Computed values

Crystal & Space group & Theory & Remark & ΔH$_{f}$ [eV/atom] & expt. \\
\hline
Cu4Au4Te & P4/nmm & DFT (r2SCAN) & - & 0.00 & - \\
V2Rh3Pt3 & P-6m2 & DFT (r2SCAN) & - & -0.46 & - \\
double perovskite Ca$_{3}$WO$_{6}$ & - & hybrid DFT (HSE06) & - & -2.85 & formation enthalpy -2933 kJ/mol (298 K) \\
Ti$_{2}$VC$_{3}$ & P$\bar{3}$m1, no. 164 & DFT (r2SCAN) & - & -0.84 & - \\
Ti$_{4}$Ru$_{3}$Cu & Fmmm, no. 69 & PET-OMAD-S (machine-learned potential) & - & -0.55 & - \\
CrP$_{2}$O$_{8}$ & C2/c, no. 15 & DFT (r2SCAN) & - & -1.92 & - \\
SrMoSbO$_{6}$ & P$\bar{3}$1c, no. 163 & r²SCAN+U & - & -2.23 & - \\
Lu$_{4}$FeZn$_{3}$ & P4/mmm, no. 123 & DFT (LDA) & doubtful: it includes the strain energy of another functional's geometry & -0.24 & - \\
BaCuScS$_{3}$ & Cmcm, no. 63 & r²SCAN+rVV10 & - & -1.92 & - \\
FeGa$_{2}$ & Fddd, no. 70 & DFT (r2SCAN) & - & 0.09 & - \\
Ba$_{4}$InBi$_{4}$ & P$\bar{4}$3n, no. 218 & DFT (r2SCAN) & - & -0.99 & - \\
ErCoGa & Pnma & DFT-PBEsol & - & -0.54 & - \\
KTaWO$_{6}$ & Ima2, no. 46 & DFT (r2SCAN) & - & -2.69 & - \\
K$_{4}$Nb$_{2}$S$_{11}$ & Pca2$_{1}$, no. 29 & r²SCAN+D4 & - & -1.08 & - \\
GePbC & I$\bar{4}$m2, no. 119 & PET-OMAD-S (machine-learned potential) & - & 0.89 & - \\
VPt$_{2}$Sb$_{3}$ & Cm, no. 8 & r²SCAN+rVV10 & - & -0.47 & - \\
perovskite CaIrO$_{3}$ & - & DFT (r2SCAN) & - & -1.86 & - \\
Ba$_{2}$TlInBr$_{5}$Cl & P1, no. 1 & DFT (LDA) & doubtful: it includes the strain energy of another functional's geometry & -1.79 & - \\
NaCl-type RbBr & - & rVV10 & - & -1.79 & formation enthalpy -95.9 kcal/mol (single crystal, 298 K) \\
Sr$_{2}$CoAuIn$_{4}$ & Amm2, no. 38 & hybrid DFT (HSE06) & - & -0.28 & - \\
LiYNiSi & F-43m & AM05 & - & -0.56 & - \\
delafossite AgInO2 & R-3m & hybrid DFT (HSE06) & - & -1.07 & - \\
NbVInC & P-3m1 & DFT (r2SCAN) & - & -0.49 & - \\
RbUZrTe$_{5}$ & Pmma, no. 51 & r²SCAN+rVV10 & - & -1.05 & - \\